Calculated properties

Formula	Space group	Functional	Log moment slope with log volume	Hydrostatic bulk modulus [GPa]
Ru$_2$CrGa	Fm$\bar{3}$m, no. 225	r2SCAN	3.46	221